First-principles data

rhombohedral Rh4 Sn3 Y1 (R-3m, no. 166) by DFT (r2SCAN) → electric field gradient (EFG) V_zz at yttrium nuclei -3.45 ×10²¹ V/m², (V_xx − V_yy)/V_zz at the Y site 0.00
Y3Pd2Zn7 (R-3m) by DFT (r2SCAN) → electric field gradient (EFG) V_zz at palladium nuclei -1.17 ×10²¹ V/m², (V_xx − V_yy)/V_zz at the Pd site 0.00, size of the Pd NMR quadrupolar coupling C_Q 18.7 MHz, maximum palladium nuclear quadrupole resonance (NQR) frequency 5.61 MHz
K4CdBr6 (R-3c) by r²SCAN+rVV10 → electric field gradient (EFG) V_zz at cadmium nuclei -0.10 ×10²¹ V/m², (V_xx − V_yy)/V_zz at the Cd site 0.00, electric field gradient (EFG) V_zz at bromine nuclei 13.0 ×10²¹ V/m², (V_xx − V_yy)/V_zz at the Br site 0.21, size of the Br NMR quadrupolar coupling C_Q 96.9 MHz, maximum bromine nuclear quadrupole resonance (NQR) frequency 48.8 MHz
tetragonal Bi1 Si2 Zr5 (I4/mcm, no. 140) by DFT (r2SCAN) → electric field gradient (EFG) V_zz at silicon nuclei 2.77 ×10²¹ V/m², (V_xx − V_yy)/V_zz at the Si site 0.26, electric field gradient (EFG) V_zz at bismuth nuclei 16.4 ×10²¹ V/m², (V_xx − V_yy)/V_zz at the Bi site 0.00, size of the Bi NMR quadrupolar coupling C_Q 167 MHz, maximum bismuth nuclear quadrupole resonance (NQR) frequency 27.8 MHz
Rb3La2SmS6 (C2/m) by r²SCAN+rVV10 → electric field gradient (EFG) V_zz at lanthanum nuclei 6.35 ×10²¹ V/m², (V_xx − V_yy)/V_zz at the La site 0.00, size of the La NMR quadrupolar coupling C_Q 31.6 MHz, maximum lanthanum nuclear quadrupole resonance (NQR) frequency 6.78 MHz
tetragonal In1 Rh2 Sn1 (I4/mmm, no. 139) by DFT (r2SCAN) → electric field gradient (EFG) V_zz at rhodium nuclei 1.63 ×10²¹ V/m², (V_xx − V_yy)/V_zz at the Rh site 0.00, electric field gradient (EFG) V_zz at indium nuclei -4.69 ×10²¹ V/m², (V_xx − V_yy)/V_zz at the In site 0.00, size of the In NMR quadrupolar coupling C_Q 87.6 MHz, maximum indium nuclear quadrupole resonance (NQR) frequency 14.6 MHz
V3Cr3Ga2 (R32) by DFT (r2SCAN) → electric field gradient (EFG) V_zz at vanadium nuclei -2.10 ×10²¹ V/m², (V_xx − V_yy)/V_zz at the V site 0.28, size of the V NMR quadrupolar coupling C_Q 2.64 MHz, maximum vanadium nuclear quadrupole resonance (NQR) frequency 0.562 MHz, electric field gradient (EFG) V_zz at chromium nuclei 1.31 ×10²¹ V/m², (V_xx − V_yy)/V_zz at the Cr site 0.71
BaSrInWO6 (C2/c) by r²SCAN+U → electric field gradient (EFG) V_zz at barium nuclei 3.14 ×10²¹ V/m², (V_xx − V_yy)/V_zz at the Ba site 0.94, size of the Ba NMR quadrupolar coupling C_Q 17.9 MHz, maximum barium nuclear quadrupole resonance (NQR) frequency 10.2 MHz, electric field gradient (EFG) V_zz at strontium nuclei -6.77 ×10²¹ V/m², (V_xx − V_yy)/V_zz at the Sr site 0.54
Hf3MnPt12 (P4/mmm) by DFT (r2SCAN) → electric field gradient (EFG) V_zz at manganese nuclei 0.47 ×10²¹ V/m², (V_xx − V_yy)/V_zz at the Mn site 0.00, size of the Mn NMR quadrupolar coupling C_Q 3.76 MHz, maximum manganese nuclear quadrupole resonance (NQR) frequency 1.13 MHz
monoclinic Cr1 Lu1 O1 S2 (C2/m, no. 12) by DFT (r2SCAN) → electric field gradient (EFG) V_zz at lutetium nuclei 21.9 ×10²¹ V/m², (V_xx − V_yy)/V_zz at the Lu site 0.00, size of the Lu NMR quadrupolar coupling C_Q 1846 MHz, maximum lutetium nuclear quadrupole resonance (NQR) frequency 396 MHz, electric field gradient (EFG) V_zz at oxygen nuclei 3.53 ×10²¹ V/m², (V_xx − V_yy)/V_zz at the O site 0.10
defect chalcopyrite CdGa2Te4 (I-4, no. 82) by r²SCAN+rVV10 → electric field gradient (EFG) V_zz at cadmium nuclei 1.12 ×10²¹ V/m², (V_xx − V_yy)/V_zz at the Cd site 0.00, electric field gradient (EFG) V_zz at tellurium nuclei -27.4 ×10²¹ V/m², (V_xx − V_yy)/V_zz at the Te site 0.69
RuIr5Ga6 (Immm) by DFT (r2SCAN) → electric field gradient (EFG) V_zz at ruthenium nuclei -1.27 ×10²¹ V/m², (V_xx − V_yy)/V_zz at the Ru site 0.75, size of the Ru NMR quadrupolar coupling C_Q 14.1 MHz, maximum ruthenium nuclear quadrupole resonance (NQR) frequency 3.90 MHz